Computed values

## orthorhombic Ba<sub>2</sub>Bi<sub>2</sub>Ca in #36, holes
HSE06 + SOC results
thermopower S with 1e+18 carriers/cm³ at 600 K: 569 μV K⁻¹
thermopower S with 1e+19 carriers/cm³ at 600 K: 373 μV K⁻¹
thermopower S with 1e+20 carriers/cm³ at 600 K: 190 μV K⁻¹
thermopower S with 1e+21 carriers/cm³ at 600 K: 57 μV K⁻¹

## orthorhombic ordered Hg<sub>0.25</sub>Cd<sub>0.75</sub>S in #31, negative charge carriers (e⁻)
HSE06 + SOC results
peak relaxation-time-normalized power factor at 300 K: 1.6 ×10¹⁰ W/(m K² s)
peak relaxation-time-normalized power factor at 600 K: 4.3 ×10¹⁰ W/(m K² s)
peak relaxation-time-normalized power factor at 900 K: 7.7 ×10¹⁰ W/(m K² s)

## Pt3Zn in C2/m
DFT-r2SCAN results
Pt 5d partial density of states at the Fermi level per eV per Pt atom: 0.95
Zn 3d partial density of states at the Fermi level per eV per Zn atom: 0.009

## triclinic O<sub>9</sub>W<sub>2</sub>Y<sub>2</sub> in #2, lattice fixed to that of La<sub>2</sub>W<sub>2</sub>O<sub>9</sub>
DFT-HSE06 results
computed E<sub>gap</sub>: 4.42 eV

## Ba2CN2F2 in P-3m1
revTPSS results
average volume per atom: 20.2 Å3/atom

## rhombohedral ordered InP<sub>0.25</sub>Sb<sub>0.75</sub> in #160, (11-20) surface, d<sub>slab</sub> = 11.2 Å
r²SCAN+D3(BJ) results
surface electron affinity: 4.02 eV

## orthorhombic Cs<sub>2</sub>FeMoS<sub>4</sub> in #70
r²SCAN+rVV10 shifted to the HSE06 gap results
refractive index extrapolated to infinite wavelength: 2.35
ε<sub>inf</sub>: 5.53
RI at 589 nm: 2.15
birefringence Δn at long wavelengths: 0.484
optical birefringence at 589 nm: 0.077
photon energy hν at the 1 per micron onset of direct absorption: 1.11 eV

## orthorhombic AsInS<sub>3</sub> in #62
r²SCAN+rVV10 results
hull distance: 43 meV atom⁻¹
cohesive energy: 3.42 eV per atom
density: 4.11 g/cm³